Simulation summary

r2SCAN+rVV10 with HSE06 band edges run on BiSb3Te6 [Cm], missing Te atom, site 2a at 0.77 0 0.59, in the growth that favours it most (remark: further charges may be stable) finished: ΔEf(q = +2) with the Fermi energy at the VBM = 1.07 eV, ΔEf(q = +1) with the Fermi energy at the VBM = 1.45 eV, ΔEf(q = 0) with the Fermi energy at the VBM = 1.71 eV
r2SCAN meta-GGA run on Li2V2SeS5 [P1] finished: highest phonon frequency at q = 0 for the cell used in the calculation = 551.4 1/cm, energy of mixing ΔE_mix (reference states: LiVSe3 and LiVS3, both in space group Cm) = -4.098 meV atom⁻¹
r2SCAN meta-GGA run on Rh3PbSn2 [P-62m] finished: modulus of elasticity in shear = 67 GPa, Young's modulus = 174 GPa
HSE06 hybrid DFT run on Cd2SnO4 [Pbam] finished: computed minimum direct band gap = 2.09 eV
r2SCAN meta-GGA run on YGeRuO6 [P312] finished: largest atomic magnetic moment = 1.56 Bohr magnetons, magnetisation μ0M = 0.00 T, E(lowest non-FM order) − E(FM) = -34 meV per magnetic atom
r2SCAN meta-GGA run on NiRh5 [Pmmm] finished: average volume of nickel atoms by Bader partitioning = 10.5 Å^3, average volume of rhodium atoms by Bader partitioning = 13.9 Å^3
SevenNet-0 (machine-learned potential) run on YCd2AsO6 [R3] finished: Hill-averaged shear modulus GH = 61.59 GPa, VRH-averaged elastic modulus E = 161.1 GPa, c11 = 265.5 GPa, c12 = 127.1 GPa, c13 = 98.38 GPa, c33 = 148.0 GPa
r2SCAN meta-GGA run on Ca4AsS2Cl [I4/mmm] finished: formation energy from the elements = -2.18 eV atom⁻¹
r2SCAN meta-GGA run on LaY2AlC [P4/mmm] finished: formation energy from the elements = -0.41 eV atom⁻¹
BEEF-vdW run on CrPd6Zn [Pmmm], Pt-for-Pd substitution (next to 2 Cr, 8 Pd and 2 Zn), 1 in 24 finished: density of states N(E) averaged over approximately EF ± 0.4 eV = 0.947 states/eV per atom, net spin magnetization integrated over the cell = 0.001 Bohr magnetons, largest local spin magnetic moment μ_spin = 2.936 Bohr magnetons
r2SCAN+rVV10 run on C10H8Cl4N2Re [Pc] finished: dNN(H–C) = 1.08 Å, dNN(N–C) = 1.34 Å, dNN(N–Re) = 2.12 Å, dNN(Re–Cl) = 2.33 Å
HSE06+SOC run on D022 NbAl3, hole transport finished: thermoelectric power (TEP) at room temperature with doping of 1e+18 per cubic centimetre = -6 uV/K, thermoelectric power (TEP) at room temperature with doping of 1e+19 per cubic centimetre = -6 uV/K, thermoelectric power (TEP) at room temperature with doping of 1e+20 per cubic centimetre = -4 uV/K, thermoelectric power (TEP) at room temperature with doping of 1e+21 per cubic centimetre = 35 uV/K
r2SCAN meta-GGA run on LaHo2TaO7 [Cmcm] (remark: 4f levels left out) finished: formation energy relative to the convex hull = 0.0 meV atom⁻¹, calculated density = 8.45 g cm⁻³, energy of formation including the spin-orbit interaction = -3.737 eV atom⁻¹
r2SCAN+rVV10 run on R32 Ni3Se2(10-11) on P42/nmc ZrO2(001) finished: shortest film–substrate distance = 1.97 Å, interfacial dipole energy = 0.140 eV
r2SCAN+rVV10 run on (Sb0.625Y0.375)2S3 [Pnma], disordered solid solution finished: formation energy from the elements = -1.08 eV atom⁻¹
r2SCAN meta-GGA run on YIn2Sn [I-4m2] finished: bandwidth of hyperbolic dispersion = 0.00 eV, average interband contribution to Im(ε) in the 800–2500 nm range = 38
r2SCAN with HSE06 band edges run on monoclinic Ba2MgSi2O7, Al-for-Si substitution, in the growth that favours it most (remark: further charges may be stable) finished: ΔEf(q = +1) with the Fermi energy at the VBM = 1.77 eV, ΔEf(q = 0) with the Fermi energy at the VBM = 1.60 eV, ΔEf(q = -1) with the Fermi energy at the VBM = 3.46 eV
PET-OMAD-S (machine-learned potential) run on SrAg4Sb4 [I4/m] finished: c11 = 55.57 GPa, c12 = 31.62 GPa, c13 = 32.31 GPa, c33 = 91.70 GPa, c44 = -6.19 GPa
r2SCAN meta-GGA run on VMnB3 [Cmcm] finished: d ln μ/d ln V of the magnetic moment μ = 1.95, bulk modulus −V(∂P/∂V) = 261 GPa
GGA-PBEsol run on Mg4Cd5HgTe10 [C222] finished: V/N = 33.9 A^3/atom
r2SCAN+U run on Y5Mo2O12 [Pmn21] finished: one-dimensional rms displacement of Y atoms at 298 K = 0.064 Å, one-dimensional rms displacement of Mo atoms at 298 K = 0.061 Å, one-dimensional rms displacement of O atoms at 298 K = 0.078 Å
r2SCAN+SOC run on C13H10Cl5NO [P-1] finished: spin splitting of the valence band = 0.00 meV, spin-splitting parameter α of the valence band = 0.00 eV Å, conduction band spin-splitting energy = 0.00 meV, CB spin-splitting coefficient α = 0.00 eV Å
r2SCAN meta-GGA run on TiIr8 [I4/mmm] (remark: metallic, and in good metals electrons carry most of the heat) finished: Pugh's ductility index (B/G) = 1.73, longitudinal elastic wave velocity (vl) = 5.49 km/s, shear wave velocity = 3.14 km/s, mean sound velocity vm = 3.48 km/s, Debye temperature TD = 428 K, amorphous limit of the lattice thermal conductivity = 1.1 W/m-K
r2SCAN meta-GGA run on La3ZnO6 [Cmc21] finished: calculated density = 6.02 g cm⁻³